Simulation summary

LDA predicts that MoIr3 [P63/mmc] has a cell volume (8 atoms) of 112.8 Å³.
r2SCAN gives YVFe10Co [No. 44] a volume of the unit cell of 343.2 Å³ and a number of formula units Z of 2.
MACE-MPA-0+D3(BJ) (machine-learned potential) gives wolframite-type ScNbO4 [P2/c] a cell volume (12 atoms) of 141.9 Å³.
LDA gives MgMnSe2 [No. 115] a unit cell volume (4 atoms) of 97.46 Å³ and a volume per atom of 24.37 Å³.
r2SCAN gives Rh3Al [No. 139] a unit-cell volume of 109.3 Å³ and a number of formula units Z of 2.
PBEsol predicts that TlAlTe2 [I4/mcm] has a volume of the unit cell (Z = 4) of 477.0 Å³ and a volume per atom of 29.81 Å³.
r2SCAN gives CoNi2Pt [P4/mmm] a unit cell volume (4 atoms) of 48.04 Å³.
r2SCAN gives Ba5Sc2Nb14O23F2 [No. 139] a unit-cell volume (92 atoms) of 1267 Å³.
LDA gives Al4AsP3 [No. 156] a unit cell volume of 164.5 Å³ and a number of formula units Z of 1.
PBEsol+D3(BJ) predicts that AlGaPBi [No. 9] has a unit-cell volume (Z = 4) of 394.5 Å³ and a volume per atom of 24.65 Å³.
r2SCAN predicts that BaPtSn3 [No. 107] has a unit cell volume of 271.3 Å³, a number of formula units Z of 2 and a volume per atom of 27.13 Å³.
r2SCAN gives YScS3 [No. 63] a conventional cell volume (20 atoms) of 414.0 Å³.
PBE predicts that breithauptite (NiSb) has a cell volume V of 70.61 Å³ and a number of formula units Z of 2.
MACE-MPA-0 (machine-learned potential) gives BaCu4P2 [No. 166] a volume of the unit cell (hexagonal axes, Z = 3) of 356.7 Å³ and a volume per atom of 16.98 Å³.
PET-OMat-S (machine-learned potential) predicts that RhCo3 [No. 187] has a unit-cell volume of 47.38 Å³, a number of atoms in the cell of 4 and a volume per atom of 11.84 Å³.
LDA predicts that ZrSiSe4 [No. 141] has a conventional cell volume (24 atoms) of 572.0 Å³ and a volume per atom of 23.83 Å³.
SevenNet-l3i5 (machine-learned potential) predicts that Y8Ni4Al3Ga [No. 139] has a unit cell volume of 686.1 Å³ and a number of formula units Z of 2.
PBEsol predicts that LiNiGa2 [Fm-3m] has a cell volume V (Z = 4) of 200.4 Å³.
r2SCAN gives Na4CdP2 [No. 166] a unit cell volume (hexagonal axes, Z = 3) of 552.3 Å³.
LDA gives Sr2SCl2 [No. 72] (remark: doubtful: it relaxed to a cell whose proportions differ from the given one's by over 8%) a cell volume V (Z = 4) of 579.5 Å³ and a volume per atom of 28.97 Å³.
PET-OMat-S (machine-learned potential) predicts that Ba2Ga3Si [Amm2] has a unit-cell volume (Z = 2) of 341.1 Å³.
PET-OMat-S (machine-learned potential) gives Zr3VCo2 [No. 42] a cell volume V of 405.5 Å³ and a number of atoms in the cell of 24.
r2SCAN predicts that TiMoSi4 [No. 66] has a conventional cell volume of 327.4 Å³ and a number of formula units Z of 4.
PET-MAD-S 1.6 (machine-learned potential) gives K3Li3PAs [No. 160] a unit-cell volume (hexagonal axes) of 657.3 Å³ and a number of atoms in the cell of 24.